Boltzmann equation in PET-OMat, on a structure that the potential relaxed and DFT didn't predicts that Na2Ni7O14 (P-1) (temperature: 300) (remark: without scattering by spins) has an average lattice thermal conductivity at 300 K from the Boltzmann transport equation with a machine-learned potential of 3.79 W m⁻¹ K⁻¹, a phonon thermal conductivity in the direction of highest conductivity at 300 K from Boltzmann transport calculations with an ML potential of 7.02 W m⁻¹ K⁻¹, a smallest principal value of the MLIP-based BTE lattice thermal conductivity tensor at 300 K of 0.73 W m⁻¹ K⁻¹, a ratio of maximum to minimum directional lattice thermal conductivity at 300 K from the Boltzmann transport equation with a machine learning interatomic potential of 9.58, a MLIP-BTE average κ_lat at 300 K with no isotope scattering of 3.82 W m⁻¹ K⁻¹ and a MLIP lattice thermal conductivity in the a direction at 300 K from the phonon BTE of 6.19 W m⁻¹ K⁻¹. DFT-PBEsol predicts that a (110) film of La4Sc (about 8 Å thick ({100} on the underlying cubic axes), with Lu for the outermost La) has a mean NN distance of 3.244 Å, a thickness between the outermost atoms of 4.485 Å and a distance from a substituted site to the nearest host atom in the film of 3.180 Å. r²SCAN + SOC predicts that CB electrons in α-Na2MgPb (remark: The undoped crystal's own electrons and holes change the coefficient by 10 μV/K or more up to 10²⁰ per cm³ at 300 K, up to 10²⁰ at 600 K and up to 10²⁰ at 900 K, and the second set's often at heavier doping and lower temperature too. Those values, of which some even have their sign reversed, hang on the overlap, and on giving electrons and holes the same relaxation time. r2SCAN can close a real gap. HSE06 gives these bands no gap) has a Seebeck coefficient (1e+18 cm⁻³ doping, 300 K) of 1 μV K⁻¹, a Seebeck coefficient (1e+19 cm⁻³ doping, 300 K) of 1 μV K⁻¹ and a Seebeck coefficient (1e+21 cm⁻³ doping, 300 K) of -35 μV K⁻¹. r²SCAN+U+rVV10 shifted to the HSE06 gap gives Li2SrMnBr6 (R3) a lowest photon energy with direct absorption coefficient α_dir ≥ 1 μm⁻¹ of 5.50 eV, a calculated offset of the absorption onset above the band gap of 0.42 eV, a lowest photon energy with direct absorption coefficient α_dir ≥ 10 μm⁻¹ of 5.63 eV, an optical absorption coefficient for vertical transitions at a wavelength of 589 nm of 0.00 per μm and a η_max of an ideal 0.5 μm thick solar cell (direct transitions only) of 0.0 %. DFT-r2SCAN gives SrCaAg2P2 (P-3m1) a calculated change in the smallest direct energy gap per unit volumetric strain of -3.30 eV and a K of 61.0 GPa. OFR2 predicts that MnSi2 (Fm-3m) has a net magnetic moment μ of 0.62 μB per atom. DFT-r2SCAN predicts that PtAsSe (P213) has a λ_dip (reflectance) of 720 nm and a reflectance at the local minimum of the reflection spectrum of 32 %. r²SCAN+rVV10 predicts that NbAsSe3 (Pnma) has a mean Bader basin volume V_Bader of Nb of 14.2 Å³, a mean Bader basin volume V_Bader of As of 22.6 Å³ and a mean Bader basin volume V_Bader of Se of 29.2 Å³. r²SCAN+rVV10 predicts that Ag5PtCl12 (P-1) has a [110] hole mass of 0.91 m_0, a m*_h (6° off [1−10]) of 15 m_0 and a hole effective mass m_h* at 6° from the (001) normal of 36 m_0. DFT-r2SCAN gives TiNiPd2 (P4/mmm) (pressure: 9 GPa) a frequency of the lowest Γ-point optical mode (negative values denote imaginary frequencies) of 142.6 cm-1. DFT-PBEsol predicts that Pt on the Ir site in Ru3Ir2Co (P-3m1) (doped with 12.5% platinum) has a lattice parameter a of 2.663 Å, a cell length c of 12.91 Å, an average distance from the dopant site to its 12 nearest neighbors of 2.690 Å and a lattice volume change on a per-atom basis of 0.248 %. DFT-HSE06 gives Co(AsF6)2 (P-1) a calculated smallest direct gap of 5.24 eV. DFT-PBE gives ilmenite-type CoTiO3 a calculated band-gap energy of 0.14 eV. As measured, it has a band gap of 2.25 eV. r²SCAN+rVV10 gives P-4m2 InGaAs2(001) [zincblende (100)] on C2/m BiS2(10-1) a shortest distance across the interface of 2.33 Å. DFT-PBEsol predicts that Sr4As2ClBr (P2/m) (+2% biaxial strain in the (100) plane) has a static dielectric constant κ of 15.8. DFT-r2SCAN gives Nb2Co3Ga (P63/mmc) a Nb 4d orbital occupancy per atom of 4.3, an occupied Nb 4d band centre relative to E_F of -2.09 eV, a Co 3d orbital occupancy per atom of 7.7, an occupied Co 3d band centre relative to E_F of -2.87 eV, a Ga 4s orbital occupancy per atom of 1.2 and an occupied Ga 4s band centre relative to E_F of -7.55 eV. DFT-r2SCAN gives HgBe2S2Te (P3m1) a density of states within about 0.4 eV of the Fermi energy of 0.251 states/eV per atom. DFT-r2SCAN predicts that TiV4Al (Cmmm) has a logarithmic derivative of the magnetic moment with respect to volume of 3.06 and a K of 126 GPa. DFT-r2SCAN gives the (001) surface of YMg10Ag2 (Fmmm) (top layer half a layer of Mg, then 2 Mg and 2 Mg) a surface energy γ of 0.86 J/m². rev-vdW-DF2 predicts that Mg4Pt2PdAg (R-3m) has an E_f of -0.63 eV atom⁻¹. DFT-r2SCAN predicts that Ca3NiGe3 (C2/m) has a bulk resistivity times mean free path along the axis where the product is largest of 50.5 ×10⁻¹⁶ Ω m². DFT-r2SCAN predicts that BaRh2 (Fd-3m) has a magnetic ordering (Curie) temperature of 97 K, a mean-field transition temperature T_MF of 111 K, a Curie-Weiss temperature θ_CW of 111 K and a spin-wave bandwidth of 287 meV. r²SCAN+rVV10 predicts that Sn(100) on MoO2(010) (tugarinovite structure) has a work of separation of 0.65 J/m², an effective work of adhesion min(W_sep, 2γ_metal) of 0.65 J/m², a θ_c of 85 ° and an interlayer distance at the interface of 2.21 Å. DFT-r2SCAN gives rhombohedral BiAlO3 a temperature coefficient of the valence band edge at 300 K (fixed lattice) of 0.50 meV/K, a fixed-lattice zero-point renormalisation of the valence band edge of 245 meV and a phonon-induced shift of the valence band top at T = 300 K in a fixed cell of 340 meV.